Computed values

## Rb3SbSe4 [I-43m, cubic]
r²SCAN results
unit cell volume (16 atoms): 581.3 Å³

## CaTi4S8 [R-3m]
PBE results
unit cell volume (hexagonal axes, Z = 3): 832.0 Å³

## K8CaPo6 [I-42m]
r²SCAN+rVV10 results
unit cell volume (Z = 2): 1180 Å³

## TaNi [P4/nmm, tetragonal]
MS-PBEl results
unit cell volume: 56.62 Å³
number of formula units Z: 2
volume per atom: 14.15 Å³

## InAl2 [R-3m]
MACE-MPA-0 (machine-learned potential) results
unit cell volume (hexagonal axes, Z = 3): 213.3 Å³

## SrSiAs2 [I-42d, tetragonal]
HISS results
unit cell volume (Z = 4): 405.1 Å³

## CaIrB [Cmce, orthorhombic]
r²SCAN results
unit cell volume (24 atoms): 431.0 Å³

## LiSc2Mg5 [I4/mmm, tetragonal]
r²SCAN results
unit cell volume: 360.3 Å³
number of atoms in the cell: 16

## NbCu2 [I4/mmm, tetragonal]
HSE06 results
unit cell volume: 83.59 Å³
number of formula units Z: 2
volume per atom: 13.93 Å³

## Li6SrRh2 [P6/mmm]
r²SCAN results
unit cell volume (Z = 1): 158.4 Å³

## RhCu [R-3m]
PBE results
unit cell volume (hexagonal axes): 79.15 Å³
number of atoms in the cell: 6

## KMnFeSe3 [C2221]
r²SCAN results
unit cell volume: 650.6 Å³
number of formula units Z: 4

## Pb2SnSeS2 [C2/c]
HSE06 results
unit cell volume: 644.9 Å³
number of formula units Z: 4

## BeCd3SeTe3 [P3m1, trigonal]
r²SCAN results
unit cell volume (Z = 1): 243.4 Å³

## In5GaP6 [Pm, monoclinic]
r²SCAN results
unit cell volume (12 atoms): 297.3 Å³

## Rh5Pd3P4 [P-43m, cubic]
r²SCAN results
unit cell volume: 172.2 Å³
number of atoms in the cell: 12

## BaAl4 [I4/mmm, tetragonal]
LDA results
unit cell volume: 224.4 Å³
number of formula units Z: 2
volume per atom: 22.44 Å³

## rock-salt InN [Fm-3m]
RPBE results
unit cell volume: 106.0 Å³
number of formula units Z: 4

## NbW2Mo4 [I4mm, tetragonal]
r²SCAN results
unit cell volume (Z = 2): 224.3 Å³

## Hf3Zr2Hg2C2N2 [R-3m]
PBEsol results
unit cell volume (hexagonal axes): 480.8 Å³
number of formula units Z: 3
volume per atom: 14.57 Å³

## KHg2AlS4 [I222, orthorhombic]
r²SCAN+D3(BJ)+SOC results
unit cell volume (Z = 2): 402.5 Å³

## Hf3TiRh4P4 [P-43m, cubic]
HSE06 results
unit cell volume: 201.8 Å³
number of formula units Z: 1
volume per atom: 16.81 Å³

## AgAu [P4/mmm, tetragonal]
PET-OMAD-S (machine-learned potential) results
unit cell volume: 33.51 Å³
number of formula units Z: 1
volume per atom: 16.75 Å³

## C14 TiMn2
MACE-MPA-0 (machine-learned potential) results
unit cell volume: 152.1 Å³
number of formula units Z: 4
volume per atom: 12.68 Å³